{"formula": "orthorhombic NaLaUS4", "sg": "Imma", "xc": "r²SCAN+rVV10", "U–S nearest-neighbor distance [Å]": 2.69, "Na–S nearest-neighbor distance [Å]": 2.76, "La–S nearest-neighbor distance [Å]": 2.87}
{"formula": "AuSn2P", "sg": "R3m", "xc": "r²SCAN", "Sn–P nearest-neighbor distance [Å]": 2.76, "Au–Sn nearest-neighbor distance [Å]": 2.86}
{"formula": "monoclinic K2Rh2SnO6", "sg": "C2/m", "xc": "r²SCAN", "Rh–O nearest-neighbor distance [Å]": 2.07, "Sn–O nearest-neighbor distance [Å]": 2.09, "K–O nearest-neighbor distance [Å]": 2.64}
{"formula": "monoclinic Gd4BC2Br3", "sg": "P21/m", "xc": "r²SCAN", "B–C nearest-neighbor distance [Å]": 1.57, "Gd–C nearest-neighbor distance [Å]": 2.41, "Gd–Br nearest-neighbor distance [Å]": 2.92}
{"formula": "orthorhombic SrAg2In5", "sg": "Immm", "xc": "r²SCAN", "Ag–In nearest-neighbor distance [Å]": 2.75, "Sr–Ag nearest-neighbor distance [Å]": 3.50}
{"formula": "Rh2Pd3Pt3", "sg": "Immm", "xc": "r²SCAN", "Rh–Pt nearest-neighbor distance [Å]": 2.72, "Rh–Pd nearest-neighbor distance [Å]": 2.73, "Pd–Pt nearest-neighbor distance [Å]": 2.75}
{"formula": "cubic Sr2FeAlO6", "sg": "Fm-3m", "xc": "r²SCAN+U", "Fe–O nearest-neighbor distance [Å]": 1.87, "Al–O nearest-neighbor distance [Å]": 1.91, "Sr–O nearest-neighbor distance [Å]": 2.67}
{"formula": "orthorhombic Cu2AgGa", "sg": "Pmmn", "xc": "r²SCAN", "Cu–Ga nearest-neighbor distance [Å]": 2.55, "Cu–Ag nearest-neighbor distance [Å]": 2.72}
{"formula": "triclinic C7H8N2O8", "sg": "P-1", "xc": "r²SCAN+rVV10", "H–O nearest-neighbor distance [Å]": 0.98, "C–H nearest-neighbor distance [Å]": 1.08, "C–O nearest-neighbor distance [Å]": 1.21, "C–N nearest-neighbor distance [Å]": 1.33}
{"formula": "orthorhombic SrMg10Ag2", "sg": "Fmmm", "xc": "r²SCAN", "Mg–Ag nearest-neighbor distance [Å]": 2.87, "Mg–Mg nearest-neighbor distance [Å]": 2.88, "Sr–Mg nearest-neighbor distance [Å]": 3.59}
{"formula": "C16H16CdO10S", "sg": "C2", "xc": "r²SCAN+rVV10", "H–O nearest-neighbor distance [Å]": 0.98, "H–C nearest-neighbor distance [Å]": 1.08, "C–O nearest-neighbor distance [Å]": 1.26, "C–C nearest-neighbor distance [Å]": 1.38, "O–S nearest-neighbor distance [Å]": 1.44, "Cd–O nearest-neighbor distance [Å]": 2.20}
{"formula": "triclinic CsAg3F6", "sg": "P1", "xc": "r²SCAN", "Ag–F nearest-neighbor distance [Å]": 2.08, "Cs–F nearest-neighbor distance [Å]": 2.92}
{"formula": "FeSi64", "sg": "P-43m", "xc": "r²SCAN", "Si–Si nearest-neighbor distance [Å]": 2.35, "Fe–Si nearest-neighbor distance [Å]": 2.39}
{"formula": "monoclinic Au13Ga5", "sg": "Pm", "xc": "r²SCAN", "Au–Ga nearest-neighbor distance [Å]": 2.64, "Au–Au nearest-neighbor distance [Å]": 2.82}
{"formula": "U2W2C3", "sg": "C2/m", "xc": "r²SCAN", "W–C nearest-neighbor distance [Å]": 2.05, "U–C nearest-neighbor distance [Å]": 2.44}
{"formula": "Ba2CoAgN", "sg": "P4/mmm", "xc": "r²SCAN", "Co–N nearest-neighbor distance [Å]": 1.79, "Ba–N nearest-neighbor distance [Å]": 2.91, "Ba–Ag nearest-neighbor distance [Å]": 3.41}